{"compound": "BiAs3S6", "space_group": "P2_1/m", "system": "n-type carriers", "method": "r2SCAN+SOC", "remark": "The undoped crystal's own electrons and holes change the coefficient by 10 μV/K or more up to 10¹⁸ per cm³ at 900 K, and the second set's often at heavier doping and lower temperature too. Those values hang on the gap, and on giving electrons and holes the same relaxation time. r2SCAN usually makes a gap too narrow. HSE06 gives these bands a gap of 1.26 eV", "S at carrier concentration 1e+18 cm⁻³ and T = 300 K [μV K⁻¹]": -497, "S at carrier concentration 1e+19 cm⁻³ and T = 300 K [μV K⁻¹]": -300, "S at carrier concentration 1e+20 cm⁻³ and T = 300 K [μV K⁻¹]": -114, "S at carrier concentration 1e+21 cm⁻³ and T = 300 K [μV K⁻¹]": -31}
{"compound": "Zn5Se4S", "space_group": "R3m", "system": "electrons", "method": "r2SCAN+SOC", "S at carrier concentration 1e+18 cm⁻³ and T = 300 K [μV K⁻¹]": -248, "S at carrier concentration 1e+19 cm⁻³ and T = 300 K [μV K⁻¹]": -90, "S at carrier concentration 1e+20 cm⁻³ and T = 300 K [μV K⁻¹]": -24}
{"compound": "MgTa2N4", "space_group": "Cmcm", "system": "electrons", "method": "r2SCAN+SOC", "remark": "The undoped crystal's own electrons and holes change the coefficient by 10 μV/K or more up to 10¹⁸ per cm³ at 900 K, and the second set's often at heavier doping and lower temperature too. Those values hang on the gap, and on giving electrons and holes the same relaxation time. r2SCAN usually makes a gap too narrow. HSE06 gives these bands a gap of 1.29 eV", "S at carrier concentration 1e+18 cm⁻³ and T = 300 K [μV K⁻¹]": -488, "S at carrier concentration 1e+19 cm⁻³ and T = 300 K [μV K⁻¹]": -291, "S at carrier concentration 1e+20 cm⁻³ and T = 300 K [μV K⁻¹]": -114, "S at carrier concentration 1e+21 cm⁻³ and T = 300 K [μV K⁻¹]": -33}
{"compound": "ZnInGaSe3S", "space_group": "P1", "system": "electrons", "method": "HSE06+SOC", "S at carrier concentration 1e+18 cm⁻³ and T = 300 K [μV K⁻¹]": -281, "S at carrier concentration 1e+19 cm⁻³ and T = 300 K [μV K⁻¹]": -112, "S at carrier concentration 1e+20 cm⁻³ and T = 300 K [μV K⁻¹]": -30}
{"compound": "MgNb2O6", "space_group": "P42/mnm", "system": "holes", "method": "HSE06+SOC", "S at carrier concentration 1e+18 cm⁻³ and T = 300 K [μV K⁻¹]": 573, "S at carrier concentration 1e+19 cm⁻³ and T = 300 K [μV K⁻¹]": 375, "S at carrier concentration 1e+20 cm⁻³ and T = 300 K [μV K⁻¹]": 188, "S at carrier concentration 1e+21 cm⁻³ and T = 300 K [μV K⁻¹]": 52}
{"compound": "ordered HgGe0.5Si0.5P2", "space_group": "I-4", "system": "hole transport", "method": "HSE06+SOC", "S at carrier concentration 1e+18 cm⁻³ and T = 300 K [μV K⁻¹]": 397, "S at carrier concentration 1e+19 cm⁻³ and T = 300 K [μV K⁻¹]": 228, "S at carrier concentration 1e+20 cm⁻³ and T = 300 K [μV K⁻¹]": 125, "S at carrier concentration 1e+21 cm⁻³ and T = 300 K [μV K⁻¹]": 53}
{"compound": "Cs2Pd3Se4", "space_group": "Fmmm", "system": "n-type carriers", "method": "HSE06+SOC", "S at carrier concentration 1e+18 cm⁻³ and T = 300 K [μV K⁻¹]": -622, "S at carrier concentration 1e+19 cm⁻³ and T = 300 K [μV K⁻¹]": -425, "S at carrier concentration 1e+20 cm⁻³ and T = 300 K [μV K⁻¹]": -238, "S at carrier concentration 1e+21 cm⁻³ and T = 300 K [μV K⁻¹]": -79}
{"compound": "Ca3P4", "space_group": "Fdd2", "system": "n-type carriers", "method": "HSE06+SOC", "S at carrier concentration 1e+18 cm⁻³ and T = 300 K [μV K⁻¹]": -550, "S at carrier concentration 1e+19 cm⁻³ and T = 300 K [μV K⁻¹]": -354, "S at carrier concentration 1e+20 cm⁻³ and T = 300 K [μV K⁻¹]": -173, "S at carrier concentration 1e+21 cm⁻³ and T = 300 K [μV K⁻¹]": -42}